Calculated properties

Crystal; Symmetry; Functional; Remark; Result
molybdenum aluminum nitride (Mo2AlN3); #155; PET-OMat-S (machine-learned potential); -; "unit cell volume (hexagonal axes) 351.4 Å³; number of atoms in the cell 36"
intermetallic TiNiPd2; #123; HSE06; -; "unit cell volume 54.43 Å³; number of formula units Z 1; volume per atom 13.61 Å³"
potassium silver telluride (KAgTe); #194; r2SCAN+rVV10; -; unit cell volume (6 atoms) 184.1 Å³
Al3Au2GaMn2Rh4Ti4; #42; r2SCAN+rVV10; -; unit cell volume (64 atoms) 899.0 Å³
BiSb2Sc3; #194; r²SCAN; -; "unit cell volume 314.7 Å³; number of formula units Z 2"
intermetallic SrPtSn; #198; r2SCAN+rVV10; -; "unit cell volume 336.6 Å³; number of formula units Z 4"
BSe5Ta4; #12; r²SCAN; -; unit cell volume (Z = 2) 391.6 Å³
Ca3Bi2 (tricalcium dibismuthide); #164; r²SCAN; doubtful: it relaxed to a cell whose proportions differ from the given one's by over 8%; "unit cell volume 178.7 Å³; number of formula units Z 1; volume per atom 35.74 Å³"
cubic BAs; F-43m; WC; -; "unit cell volume 109.0 Å³; number of formula units Z 4"
Cl2NbS2; #12; r2SCAN+D4; -; unit cell volume (Z = 4) 440.4 Å³
BGa3N2P2; #156; vdW-DF2; -; "unit cell volume 119.1 Å³; number of atoms in the cell 8"
AcFeMnO6Sr; #216; r2SCAN+U; -; "unit cell volume 474.8 Å³; number of atoms in the cell 40; volume per atom 11.87 Å³"